Crystal & Symmetry & Method & Result \\
\hline
Ba$_{2}$N$_{2}$Th & P-3m1, #164 & r2SCAN+rVV10 & volume of the conventional unit cell 258.8 Å³; number of formula units Z 2 \\
quartz (silica) & P3$_{2}$21, #154 & MACE-MPA-0 (machine-learned potential) & unit cell volume 120.4 Å³; number of atoms in the cell 9; volume per atom 13.37 Å³ \\
BLa$_{2}$N$_{3}$ & C2/m, #12 & PBEsol & cell volume V (24 atoms) 342.2 Å³ \\
La3Zn3Ge2SbO14 & P321 & HSE06 & cell volume (Z = 1) 315.8 Å³; volume per atom 13.73 Å³ \\